Simulation summary

r2SCAN run on YCoZn₁₁ (C2/m, No. 12) finished: average Bader charge of Y = 1.64 e, average Bader charge of Co = -0.31 e, average Bader charge of Zn = -0.12 e
r2SCAN run on Ca3CuGe2 (Pnma) finished: nearest-neighbour Cu–Ge distance = 2.47 Å, nearest-neighbour Ca–Cu distance = 2.95 Å
r2SCAN + spin-orbit coupling run on PdSe₆Cl₂ (P2₁/c, No. 14) finished: valence-band spin splitting = 0.00 meV, linear spin-splitting coefficient for holes = 0.00 eV Å, CB spin splitting = 0.00 meV, spin-splitting strength α in the conduction band = 0.00 eV Å
BLYP run on Nb2Co2In (P4/mbm) finished: average DOS within approximately ±0.2 eV of the Fermi level = 0.740 states/eV per atom
r2SCAN run on LiGd₂MoO₆ (C2/m, No. 12), 155Gd Mössbauer spectrum finished: Gd IS (vs. SmPd₃ source) = 0.55 mm/s, quadrupole coupling eQV_zz at the Gd site = -6.20 mm/s, electric field gradient (EFG) Vzz at gadolinium nuclei = -14.1 ×10²¹ V/m², Gd quadrupolar asymmetry parameter ηQ = 0.44
HSE06 + spin-orbit coupling run on Cd₃ZnSe₄ (P-43m, No. 215), holes finished: Seebeck coefficient at 900 K and a carrier concentration of 1e+18 cm⁻³ = 678 uV/K, Seebeck coefficient at 900 K and a carrier concentration of 1e+19 cm⁻³ = 480 uV/K, Seebeck coefficient at 900 K and a carrier concentration of 1e+20 cm⁻³ = 288 uV/K, Seebeck coefficient at 900 K and a carrier concentration of 1e+21 cm⁻³ = 132 uV/K
r2SCAN run on Ni₂Ga (Pnma, No. 62) finished: heat of formation = -0.3 eV/atom
HSE06 + spin-orbit coupling run on Hg₀.₂₅Mg₀.₇₅Se₀.₈₁₂₅Te₀.₁₈₇₅–In₀.₀₆₂₅Al₀.₆₈₇₅Ga₀.₂₅Sb heterointerface on a (110) GaSb substrate finished: hole barrier from Hg₀.₂₅Mg₀.₇₅Se₀.₈₁₂₅Te₀.₁₈₇₅ into In₀.₀₆₂₅Al₀.₆₈₇₅Ga₀.₂₅Sb = -1.493 eV, calculated band gap Eg of Hg₀.₂₅Mg₀.₇₅Se₀.₈₁₂₅Te₀.₁₈₇₅ = 1.947 eV, calculated band gap Eg of In₀.₀₆₂₅Al₀.₆₈₇₅Ga₀.₂₅Sb = 1.265 eV